DFT results

Q: What does DFT-r2SCAN give for Au<sub>4</sub>Cu<sub>4</sub>Ru in I4/mmm, no. 139?
A: The unit-cell volume (Z = 2) is 263.9 Å³.

Q: What does WC give for Cu<sub>7</sub>Ni in Fm-3m, no. 225?
A: The unit-cell volume is 355.1 Å³ and the number of atoms in the cell is 32.

Q: What does SevenNet-0 (machine-learned potential) give for Co<sub>2</sub>MoTi<sub>3</sub> in P4/mmm, no. 123?
A: The unit-cell volume is 84.57 Å³ and the number of formula units Z is 1.

Q: What does r2SCAN+U give for VCs<sub>2</sub>F<sub>5</sub> in P4/mmm, no. 123?
A: The unit-cell volume (8 atoms) is 174.7 Å³ and the volume per atom is 21.84 Å³.

Task: estimate the MACE-MPA-0 (machine-learned potential) result for cubic perovskite ZrBaO<sub>3</sub>.
Answer: unit-cell volume (5 atoms) 77.11 Å³

Q: What does DFT-r2SCAN give for CdMg₃SSeTe₂ in Cm, #8?
A: The unit-cell volume is 468.8 Å³ and the number of formula units Z is 2.

Task: estimate the DFT-r2SCAN result for PbAs<sub>2</sub>O<sub>6</sub> in P-31m, no. 162.
Answer: unit-cell volume (Z = 1) 114.4 Å³

Task: estimate the DFT-r2SCAN result for Cs2KU2Si4O14 in Cmmm.
Answer: unit-cell volume (Z = 2) 758.5 Å³

Task: estimate the DFT-PBEsol result for TlNa<sub>2</sub>SbSe<sub>4</sub> in I-42m, no. 121.
Answer: unit-cell volume (16 atoms) 472.3 Å³

Q: What does DFT-r2SCAN give for Ca<sub>4</sub>CsAs<sub>3</sub> in P4/mmm, no. 123?
A: The unit-cell volume (8 atoms) is 291.3 Å³.

Task: estimate the RPBE result for Ag<sub>2</sub>Li in P-3m1, no. 164.
Answer: unit-cell volume (Z = 1) 53.27 Å³ and volume per atom 17.76 Å³

Task: estimate the DFT-r2SCAN result for BeAs in I4/mmm, no. 139.
Answer: unit-cell volume 143.7 Å³, number of atoms in the cell 8 and volume per atom 17.96 Å³

Q: What does DFT-r2SCAN give for Cu<sub>3</sub>La<sub>4</sub>Sb<sub>8</sub> in I-42m, no. 121?
A: The unit-cell volume (Z = 2) is 795.9 Å³ and the volume per atom is 26.53 Å³.

Q: What does DFT (LDA) give for SnVNb<sub>2</sub>O<sub>8</sub> in Imm2, no. 44?
A: The unit-cell volume is 272.2 Å³, the number of atoms in the cell is 24 and the volume per atom is 11.34 Å³.

Task: estimate the optB86b-vdW result for Ge2STe in R3m.
Answer: unit-cell volume (hexagonal axes) 285.2 Å³ and number of formula units Z 3

Task: estimate the CAM-B3LYP+SOC result for BeZn3Se4 in R3m.
Answer: unit-cell volume (hexagonal axes, 24 atoms) 520.4 Å³ and volume per atom 21.68 Å³